DFT results

| formula | symmetry | theory | result |
|---|---|---|---|
| CuAuBi3 | P2_1/m | DFT (r2SCAN) | conventional cell volume 257.0 Å³; number of formula units Z 2 |
| Pt3Ga | I4/mcm | DFT (r2SCAN) | unit cell volume (16 atoms) 239.5 Å³; volume per atom 14.97 Å³ |